Simulation summary

## demicheleite-(Cl) (BiSCl) (Pnma)
r²SCAN+D3(BJ) results
mean electron mass: 0.67 m_e

## C2H2N2S (Pnma, No. 62)
r²SCAN+rVV10 results
mean electron mass: 1.75 m_e

## beta-chromium phosphate (Cmcm, No. 63)
r²SCAN+U results
mean electron mass: 2.90 m_e

## Cu2ZnSiSe2S2 (Fmm2, No. 42)
r2SCAN results
mean electron mass: 0.20 m_e

## hexagonal lanthanum oxide (P-3m1, No. 164), -1% [11-20] uniaxial strain
LAK results
remark: doubtful
mean electron mass: 1.32 m_e

## potassium lithium hafnium fluoride (KLiHfF6) (P-31c, No. 163)
r2SCAN results
mean electron mass: 0.73 m_e

## sodium lithium rhenium chloride (NaLiReCl6) (P-31c, No. 163)
r2SCAN results
mean electron mass: 11.00 m_e

## potassium zirconium titanium oxide (K2ZrTiO6) (Cm, No. 8), (1+1) SL
rMS-RPBEl results
mean electron mass: 1.54 m_e